Calculated properties

Formula & Symmetry & System & Functional & Remark & Result \\
\hline
YOF(101) & No. 62 & F termination above F, from the bulk band edges & r2SCAN meta-GGA & - & surface electron affinity (EA) 1.1 eV \\
V2Si4O11 & P-1 & - & r2SCAN+U & - & one-dimensional r.m.s. amplitude of vibration of vanadium atoms at 298 K 0.070 Å; one-dimensional r.m.s. amplitude of vibration of silicon atoms at 298 K 0.069 Å; one-dimensional r.m.s. amplitude of vibration of oxygen atoms at 298 K 0.091 Å \\
ordered Zr$_{0.5}$Ti$_{0.5}$Ni$_{2}$ & No. 216 & - & r2SCAN meta-GGA & - & average Bader volume of Zr 13.4 Å3; average Bader volume of Ti 10.7 Å3; average Bader volume of Ni 13.5 Å3 \\
TlYTe$_{2}$ & No. 166 & evaluated at temperature T = 300 K & r2SCAN+rVV10 & - & lattice thermal conductivity (k$_{L}$) 1.4 W/(m·K); lattice contribution to thermal conductivity in the isotopically pure limit 1.4 W/(m·K); κ$_{ph}$ with boundary scattering for 100 nm grains 0.99 W/(m·K); lattice heat diffusivity 1.1 mm²/s; constant-volume volumetric heat capacity ρc_v 1.19 MJ/(m³ K); heat-capacity-weighted anharmonic phonon linewidth as a percentage of frequency 2.9 \\
zinc-blende AlSb(110) covered by cubic GaP(110) & - & - & r2SCAN+rVV10 & - & work of interfacial separation 0.863 J m-2; closest atomic contact across the interface 2.39 Å; interfacial dipole energy 0.123 eV \\
CuPdO$_{2}$ & No. 53 & - & r2SCAN meta-GGA & without LO-TO splitting & highest Γ-point phonon frequency 632 cm⁻¹ \\
BaAg$_{2}$SiSe$_{4}$ & No. 23 & - & r2SCAN+SOC & - & SOC-induced valence-band spin splitting 0.00 meV; spin-splitting energy ΔE (CB) 0.00 meV; conduction band spin splitting parameter α$_{c}$ 0.07 eV Å \\
ScHfZnAl & No. 99 & - & r2SCAN meta-GGA & - & Fermi-level DOS including spin-orbit effects 0.35 per eV per atom; binding energy per atom relative to free atoms (SOC included) 4.14 eV atom⁻¹ \\
EuHI & No. 129 & - & HSE06 hybrid DFT & - & computed monolayer band gap 2.70 eV \\
ordered Hf$_{0.5}$Ti$_{0.5}$Zn$_{3}$ & No. 123 & - & r2SCAN meta-GGA & - & B$_{0}$ 111 GPa \\
Pt$_{5}$GaAs & No. 123 & - & r2SCAN-L & - & density of states within about 0.2 eV of the Fermi energy 0.162 states/eV per atom \\
Al$_{4}$ZrSiO$_{10}$ & No. 38 & - & HSE06+BSE & - & binding energy E$_{bind}$ of the lowest momentum-direct exciton 0.968 eV; excitation energy of the lowest-lying bright excitonic state 5.495 eV; n$_{BSE}$(589 nm) 1.873 \\
BaMo$_{6}$Te$_{8}$ & No. 148 & - & r2SCAN+rVV10 & - & cell volume per atom 26 Å³ per atom \\
GeTe & No. 156 & - & r2SCAN+rVV10 & - & Ge–Te nearest-neighbor distance 2.75 Å \\
TaCoAu & No. 63 & - & r2SCAN meta-GGA & - & cell volume per atom 15 Å³ per atom \\
Ti$_{19}$O$_{30}$ & No. 1 & - & r2SCAN+U & - & formation energy -3.2 eV atom⁻¹ \\
NdOI & P4/nmm & - & r2SCAN+rVV10 & - & formation energy -3.0 eV atom⁻¹ \\
O1-NiO$_{2}$ & No. 164 & +1.5% [1$\bar{1}$00] uniaxial strain, lateral dimensions fixed & r2SCAN+D3(BJ) & - & nearest-neighbor distance averaged over all atoms 1.864 Å; smallest first-neighbour distance of oxygen 1.864 Å; maximum first-shell O–neighbour separation r$_{max}$ 1.873 Å \\
L10 FePt & - & - & r2SCAN meta-GGA & - & second-order elastic constant C$_{11}$ 392 GPa; second-order elastic constant C$_{12}$ 89.4 GPa; second-order elastic constant C$_{13}$ 171 GPa; second-order elastic constant C$_{33}$ 319 GPa; second-order elastic constant C$_{44}$ 104 GPa; second-order elastic constant C$_{66}$ 46.7 GPa \\
NbNi$_{5}$Zn$_{2}$ & No. 139 & - & r2SCAN meta-GGA & metallic, and in good metals electrons carry most of the heat & ratio of bulk to shear moduli (K/G) 2.16; longitudinal sound velocity v$_{L}$ 5.90 km s⁻¹; speed of sound (transverse waves) 3.15 km s⁻¹; Debye velocity 3.52 km s⁻¹; Debye temp. 460 K; amorphous limit of the lattice thermal conductivity 1.3 W/(m·K) \\
Mg$_{3}$MoO$_{6}$ & No. 148 & neutral H in an interstitial position, supercell size: 40 atoms & vdW-DF & - & computed maximum gap around the Fermi energy 2.562 eV; computed HOMO-LUMO energy gap ΔE$_{HL}$ 0.053 eV \\
PdCrSbO6 & P42nm & - & r2SCAN+U & - & phonon mean free path at 50% cumulative lattice thermal conductivity at 300 K (BTE, r2SCAN+U) 77.1 nm; Γ$_{4ph}$/Γ$_{total}$ of heat-carrying phonons at 300 K (r2SCAN+U, BTE) 12.0 %; enhancement of lattice thermal conductivity by isotopic purification at 300 K (r2SCAN+U) 2.1 % \\
Si$_{5}$CGe$_{4}$ & No. 82 & - & r2SCAN meta-GGA & - & a 8.344 Å; c 5.303 Å; theoretical density 3.985 g/cm^3; nearest-neighbor distance averaged over all atoms 2.157 Å; nearest-neighbor distance averaged over Si atoms 2.030 Å \\
Sr$_{3}$FeN$_{3}$ & No. 63 & - & r2SCAN meta-GGA & - & average phonon frequency of the Sr atoms 133 cm⁻¹; average phonon frequency of the Fe atoms 264 cm⁻¹; average phonon frequency of the N atoms 388 cm⁻¹ \\